Bi2Ca2Zn (P2_1/c) was studied in r2SCAN+rVV10, where its effective mass of electrons at an angle of 3° to the crystallographic a axis equals 0.35 m_e, its effective mass of electrons along the crystallographic b axis equals 0.64 m_e and its electron m* at 3° relative to the a–b plane normal equals 3.6 m_e.